Calculated properties

Calculations on Si₃Ge₂Sn (space group I-4m2) (-2.4% uniaxial strain along [001]) with LDA (remark: doubtful: the gap is so narrow that the bands may be crossed or inverted) yield a calculated band gap of 0.02 eV.